Calculated properties

Crystal; Symmetry; Functional; Result
LaPdZn₂; No. 63; DFT (r2SCAN); "volume of the conventional unit cell 318.4 Å³; number of formula units Z 4"
MgYAu₂; No. 194; DFT (r2SCAN); "cell volume 168.1 Å³; number of formula units Z 2"